Simulation summary

Within r2SCAN, SnMnAgS4 in Imma, #74 (at 600 K) is found to have a median free path (heat carriers) of 19 nm, a median speed (heat carriers) of 2.1 km/s and a median lifetime (heat carriers) of 7.2 ps.
Within r2SCAN, RuMn4Cr in C2, #5 is found to have a plasma frequency of 2.02 eV, a rms Fermi velocity of 1.82 ×10⁵ m/s, a resistivity times mean free path of 24.2 ×10⁻¹⁶ Ω m², a lowest plasma frequency of 1.30 eV, a highest plasma frequency of 2.30 eV and a resistivity times mean free path along best axis of 18.7 ×10⁻¹⁶ Ω m².
AcSeF in P63/mmc was studied in r2SCAN, where its r2SCAN gap without the coupling equals 2.60 eV.
Within r2SCAN, AgPd2Y3 in P4/mmm, #123 is found to have a colour CIELAB (L*) of 74, a colour CIELAB (a*) of 7, a colour CIELAB (b*) of 17 and a colour CIELAB (C*) of 19.
AlY9Si3S21 in R3, #146 was studied in r2SCAN, where its volume equals 21.0 Å³/atom.
Rb2CsI2 in P4/nmm, #129 was studied in rev-vdW-DF2, where its density equals 3.01 g/cm³ and its states at Fermi level equals 0.233 per eV per atom.
Within PBE0, O_i-S_O in monoclinic hafnia (remark: S_O–O_i(+6) has rearranged away from the named sites; S_O–O_i(+6) may not be converged; the host may rearrange around S_O(+6); S_O(+6) may not be converged) is found to have a binding energy (positive if they attract) (S_O(+6) + O_i(0) → S_O–O_i(+6)) of 3.35 eV.
Negative charge carriers (e⁻) in ScAgTe2 in P-3m1, #164 was studied in r²SCAN with spin–orbit coupling (remark: The undoped crystal's own electrons and holes change the coefficient by 10 μV/K or more up to 10¹⁸ per cm³ at 300 K, up to 10²⁰ at 600 K and up to 10²⁰ at 900 K, and the second set's often at heavier doping and lower temperature too. Those values, of which some even have their sign reversed, hang on the gap, and on giving electrons and holes the same relaxation time. r2SCAN usually makes a gap too narrow. HSE06 gives these bands a gap of 0.52 eV), where its Seebeck coefficient at 600 K (doping 1e+18 per cm³) equals 30 μV/K, its Seebeck coefficient at 600 K (doping 1e+19 per cm³) equals -119 μV/K, its Seebeck coefficient at 600 K (doping 1e+20 per cm³) equals -250 μV/K and its Seebeck coefficient at 600 K (doping 1e+21 per cm³) equals -114 μV/K.